Calculated properties

## MgCd3Te4 (P-4m2)
DFT (r2SCAN) results
volume: 34.9 Å³/atom